Simulation summary

Mg2Er (P63/mmc); GGA-PBEsol (remark: other calculations of this phase find no net moment); total magnetic moment 2.44 μB per formula unit
La2Rh3Bi2 (I213, cubic); r2SCAN+rVV10; total magnetic moment 0.00 μB per formula unit
FrInSe2 (C2/c, monoclinic); r2SCANh; total magnetic moment 0.00 μB per formula unit
Mg15Ni7Al8O15 (P4/mmm, tetragonal); r²SCAN; total magnetic moment 0.00 μB per formula unit
RuPt6Ni (P4/mmm, tetragonal); HSE06 (remark: another spin order may be lower); total magnetic moment 6.68 μB per formula unit
Ga3AlO6 (Cm); r²SCAN; total magnetic moment 0.00 μB per formula unit
Ru2FeGa (Fm-3m, cubic); r²SCAN; total magnetic moment 0.00 μB per formula unit
CuNiMnTe3 (P21/m, monoclinic); r2SCAN+rVV10; total magnetic moment 2.75 μB per formula unit
TiRuB3 (R-3m); r²SCAN (remark: the magnetic order is undecided); total magnetic moment 0.00 μB per formula unit
KZn4As2P (R-3m, rhombohedral); r2SCAN+rVV10; total magnetic moment 0.00 μB per formula unit
EuPS3 (P21/c, monoclinic); r²SCAN; total magnetic moment 7.0 μB per formula unit
Zr2RuSb2 (Pn-3m); r²SCAN; total magnetic moment 0.00 μB per formula unit
KTlBr4 (I41/a, tetragonal); r2SCAN+rVV10; total magnetic moment 0.00 μB per formula unit
Ba2RhPt (R3m, rhombohedral); r2SCAN+rVV10; total magnetic moment 0.62 μB per formula unit
CsGdO2 (P63/mmc); r2SCAN+rVV10; total magnetic moment 0.00 μB per formula unit
Rb2AgRhCl6 (Fm-3m, cubic); HSEsol; total magnetic moment 0.00 μB per formula unit
Mn2FeSi (Pmmm, orthorhombic); optB86b-vdW (remark: doubtful; other calculations of this phase find no net moment); total magnetic moment 2.03 μB per formula unit
6H-SrMnO3; r²SCAN; total magnetic moment 0.00 μB per formula unit
UCuGe (P-6m2, hexagonal); HSE06; total magnetic moment 2.72 μB per formula unit
TiIrH (P4/mmm, tetragonal); r²SCAN; total magnetic moment 0.00 μB per formula unit
CsCoTe2O8 (C2/m, monoclinic); r²SCAN; total magnetic moment 0.00 μB per formula unit
ZrNb2N4 (P63/mmc, hexagonal); r²SCAN; total magnetic moment 0.00 μB per formula unit
GdCr4C4 (I4/m, tetragonal); GGA-PBEsol (remark: doubtful; another spin order may be lower); total magnetic moment 6.44 μB per formula unit
La2ScTiO6 (P4/mmm, tetragonal); LAK (remark: doubtful; another spin order may be lower); total magnetic moment 0.88 μB per formula unit